First-principles data

- tetragonal Ga2AgSe4 (I-4, #82): r2SCAN+rVV10 enthalpy of formation -0.46 eV/atom
- K2SrZrSe4 (P2/m): r2SCAN+rVV10 enthalpy of formation -1.76 eV/atom
- orthorhombic Ni7Mg2P4 (Pmn21, #31): r²SCAN enthalpy of formation -0.59 eV/atom
- Mo3P2 (Pnma): r²SCAN enthalpy of formation -0.53 eV/atom